{"formula": "monoclinic BaAs₂P", "sg": "C2/m", "case": "carriers: holes", "xc": "hybrid DFT (HSE06)", "least vertical distance from the holes' band to the next, near its edge, in HSE06 [eV]": 1.45}